DFT results

Zn2BeS2Se (space group Imm2) / r²SCAN / unit cell volume: 224.3 Å³ / number of formula units Z: 2
Zn5SeTe4 (space group R3m) / PET-MAD-S 1.6 (machine-learned potential) / unit cell volume (hexagonal axes): 820.5 Å³ / number of formula units Z: 3
RhZnTeO6 (space group P-31c) / r²SCAN / unit cell volume (18 atoms): 200.0 Å³
Ca2Ta2O7 (space group Fd-3m) / PW91+U / unit cell volume: 1165 Å³ / number of atoms in the cell: 88 / volume per atom: 13.24 Å³
CuAgLi4As2 (space group R3m) / PBE / unit cell volume (hexagonal axes, 24 atoms): 352.3 Å³
Ga2InPSb2 (space group I-4m2) / HSE06 / unit cell volume: 332.6 Å³ / number of formula units Z: 2 / volume per atom: 27.72 Å³
Al5RhW2 (space group P4/mmm) / PET-MAD-S 1.6 (machine-learned potential) / unit cell volume: 118.8 Å³ / number of atoms in the cell: 8
InSb2Se4Br (space group P3m1) / r²SCAN+rVV10 / unit cell volume: 221.8 Å³ / number of atoms in the cell: 8
potassium tellurate(VI) (K2TeO4) (space group I4/mmm) / PBEsol / unit cell volume: 209.4 Å³ / number of atoms in the cell: 14
CuLiS (space group P4/nmm) / r²SCAN+rVV10 / unit cell volume (6 atoms): 82.50 Å³
SnNi4Ag (space group F-43m) / r²SCAN+rVV10 / unit cell volume: 310.5 Å³ / number of formula units Z: 4 / volume per atom: 12.94 Å³
Al2Ni (space group P21/m) / r²SCAN+rVV10 / unit cell volume (6 atoms): 79.12 Å³
B3PSb2 (space group I-4m2) / PBE / unit cell volume (Z = 2): 193.3 Å³ / volume per atom: 16.11 Å³
Fe8Mn (space group I4/mmm) / PBEsol / unit cell volume: 194.3 Å³ / number of atoms in the cell: 18
Cd3MgSSe3 (space group P3m1) / SevenNet-0 (machine-learned potential) / unit cell volume: 226.3 Å³ / number of formula units Z: 1 / volume per atom: 28.28 Å³
NiIr2 (space group P-3m1) / HSE06 / unit cell volume (Z = 1): 39.00 Å³ / volume per atom: 13.00 Å³
L12 Pt3Ti (space group Pm-3m) / MACE-MPA-0 (machine-learned potential) / unit cell volume (Z = 1): 61.31 Å³
BiScO3 (space group R32) / SevenNet-l3i5 (machine-learned potential) / unit cell volume (hexagonal axes): 430.4 Å³ / number of formula units Z: 6
barium aluminum tantalate (Ba2AlTaO6) (space group Fm-3m) / PBE / unit cell volume (Z = 4): 517.9 Å³
CuAlSn2P4 (space group Pmn21) / r²SCAN+rVV10 / unit cell volume (16 atoms): 349.1 Å³
NiRh4Zr3 (space group P4/mmm) / PET-OMat-S (machine-learned potential) / unit cell volume (8 atoms): 132.0 Å³
FePSe3 (space group P-1) / r²SCAN+rVV10 / unit cell volume (Z = 4): 444.6 Å³
Be4Cd2Se3Te3 (space group P3m1) / PBEsol / unit cell volume: 276.3 Å³ / number of formula units Z: 1
ordered NiGe0.5Si0.5 (space group P21/m) / PBEsol / unit cell volume (8 atoms): 99.83 Å³ / volume per atom: 12.48 Å³
LiRbH2BrCl3 (space group P1) / PET-MAD-S 1.6 (machine-learned potential) / unit cell volume (Z = 1): 194.3 Å³
Zr6O3N (space group R3) / SevenNet-l3i5 (machine-learned potential) / unit cell volume (hexagonal axes, Z = 3): 433.5 Å³
gold sesquioxide (Au2O3) (space group Fdd2) / PBEsol0 / unit cell volume: 510.8 Å³ / number of atoms in the cell: 40
Be2ZnO3 (space group Cmc21) / r²SCAN / unit cell volume (24 atoms): 196.6 Å³
LiIn2AsS2 (space group I-4m2) / mBEEF / unit cell volume (12 atoms): 295.9 Å³
ZnBe3S3Se (space group R3m) / LDA / unit cell volume (hexagonal axes): 377.6 Å³ / number of atoms in the cell: 24 / volume per atom: 15.73 Å³
SbTe3 (space group R-3m) / r²SCAN+rVV10 / unit cell volume (hexagonal axes): 375.4 Å³ / number of formula units Z: 3
Sc4PtAg2Ga (space group R-3m) / HSE06 / unit cell volume (hexagonal axes, 24 atoms): 459.9 Å³ / volume per atom: 19.16 Å³